Simulation summary

## Tc2Fe2Zn2O9 (#165)
r2SCAN results
net moment: 0.00 μB/formula unit

## AgGeI3 (#156)
r2SCAN+D4 results
magnetic moment per formula unit: 0.00 μB

## NiFeSi4 (#141)
r2SCAN results
magnetic moment: 0.00 μB per formula unit

## Al2Cu4Ti3 (#63)
r2SCAN results
magnetic moment: 4.27 μB/formula unit

## TiSc6Sr7O18 (#148)
r2SCAN results
total magnetic moment: 0.00 μB per formula unit

## CoFeLa2O6 (#148)
HSE12 results
magnetic moment: 5.0 μB/formula unit

## vanadium(III) oxyfluoride (#92)
r2SCAN+D3(BJ) results
net magnetic moment per formula unit: 2.00 μB

## ZnLa4Si3 (#25)
r2SCAN results
total spin moment per formula unit: 0.00 μB